Computed values

Calculations on TiNiAl (space group Amm2) with DFT (r2SCAN) yield a cell volume (24 atoms) of 331.9 Å³.
With DFT-PBEsol, we obtain for Sn6SSe3Te2 (space group C2/m) a unit cell volume (Z = 2) of 655.1 Å³ and a volume per atom of 27.30 Å³.
With DFT (r2SCAN), we obtain for NiPt7 (space group Fm-3m) a cell volume of 475.5 Å³ and a number of atoms in the cell of 32.
With DFT-PBE, we obtain for rutile WO2 (space group P42/mnm) a unit-cell volume (Z = 2) of 67.83 Å³.
With SevenNet-l3i5 (machine-learned potential), we obtain for LiAg6Al (space group P4/mmm) a volume of the conventional unit cell of 137.5 Å³ and a number of formula units Z of 1.
Calculations on CuPt2ScO6 (space group P42/nnm) with DFT (r2SCAN) yield a conventional cell volume (20 atoms) of 234.2 Å³.
With AM05, we obtain for ZrSnTe (space group P4/nmm) a unit cell volume (Z = 2) of 141.7 Å³.
With DFT-PBE, we obtain for AuCoSe2 (space group R3m) a cell volume V (hexagonal axes) of 259.1 Å³, a number of formula units Z of 3 and a volume per atom of 21.59 Å³.
With DFT (r2SCAN), we obtain for Ni5CuGaGe (space group Pmm2) a volume of the unit cell (8 atoms) of 89.44 Å³.
With DFT (r2SCAN), we obtain for β-silver orthovanadate a unit cell volume (16 atoms) of 243.0 Å³.
With r²SCAN+D3(BJ)-ATM, we obtain for ordered GaAs0.8Sb0.2 (space group I-4m2) a volume of the conventional unit cell of 472.7 Å³, a number of atoms in the cell of 20 and a volume per atom of 23.63 Å³.
Calculations on CaNiCuSi2 (space group I-4m2) with DFT (LDA) yield a unit cell volume of 149.1 Å³, a number of atoms in the cell of 10 and a volume per atom of 14.91 Å³.